Simulation summary

Compound & Symmetry & Theory & Remark & Result \\
\hline
manganous bromide & No. 164 & PBE+U & - & conventional cell volume 97.59 Å³; number of atoms in the cell 3 \\
Ge2Sc2Te5 & No. 164 & DFT (LDA) & - & conventional cell volume (9 atoms) 244.3 Å³ \\
CdLaMgSc & No. 216 & DFT (PBEsol) & - & conventional cell volume (16 atoms) 409.5 Å³ \\
LiNaO4Sb2 & No. 7 & DFT (PBE) & - & conventional cell volume 305.6 Å³; number of formula units Z 2 \\
GaMn8 & No. 139 & GAM & doubtful: a missing or small moment may come from starting with too little spin, or none & conventional cell volume 197.9 Å³; number of atoms in the cell 18 \\
CsCl-type BiTh & - & DFT (PBEsol) & - & conventional cell volume 58.70 Å³; number of formula units Z 1 \\
tungsten triselenide & No. 63 & BEEF-vdW & - & conventional cell volume (16 atoms) 431.9 Å³ \\
BrCl3Li3Na & No. 221 & BEEF-vdW & - & conventional cell volume 157.7 Å³; number of formula units Z 1; volume per atom 19.72 Å³ \\
BGa3N4 & No. 8 & DFT (PBEsol) & - & conventional cell volume (16 atoms) 158.2 Å³ \\
Co9TaTi2 & No. 164 & hybrid DFT (HSE06) & - & conventional cell volume (12 atoms) 133.9 Å³ \\
Bi8S3 & No. 166 & r2SCAN+rVV10 & - & conventional cell volume (hexagonal axes) 1016 Å³; number of atoms in the cell 33 \\
ordered Hf0.5Ti0.5O2 & No. 12 & DFT (PBEsol) & - & conventional cell volume (24 atoms) 299.9 Å³ \\
BiMgNaS3 & No. 11 & DFT (r2SCAN) & - & conventional cell volume 258.6 Å³; number of atoms in the cell 12 \\
AlAs2O6Tl & No. 4 & r2SCAN+rVV10 & - & conventional cell volume 369.0 Å³; number of atoms in the cell 20; volume per atom 18.45 Å³ \\
Pt4Ge3 & C2/m & DFT (PBE) & - & conventional cell volume 246.5 Å³; number of atoms in the cell 14; volume per atom 17.61 Å³ \\
Fe3Ge4Ni24Sb & No. 221 & DFT (r2SCAN) & - & conventional cell volume (Z = 1) 358.1 Å³ \\
C2CaCuO6 & No. 14 & DFT (r2SCAN) & - & conventional cell volume (20 atoms) 215.2 Å³ \\
NiScSe & Immm & r2SCAN+rVV10 & - & conventional cell volume 2911 Å³; number of atoms in the cell 156; volume per atom 18.66 Å³ \\
ordered Al0.5Ga0.5P & No. 115 & SCAN & - & conventional cell volume (4 atoms) 81.96 Å³ \\
Br2Cl4Rb2Ti & No. 139 & DFT (r2SCAN) & - & conventional cell volume 532.8 Å³; number of atoms in the cell 18 \\
BaSeI & Immm & DFT (r2SCAN) & - & conventional cell volume 499.2 Å³; number of formula units Z 4; volume per atom 41.60 Å³ \\
Sn2Ta & No. 70 & DFT (r2SCAN) & - & conventional cell volume 1073 Å³; number of atoms in the cell 48 \\
MnNi5 & No. 10 & DFT (r2SCAN) & - & conventional cell volume 65.80 Å³; number of formula units Z 1 \\
BBe2F2HO3 & No. 155 & hybrid DFT (HSE06) & - & conventional cell volume (hexagonal axes) 327.0 Å³; number of atoms in the cell 27; volume per atom 12.11 Å³ \\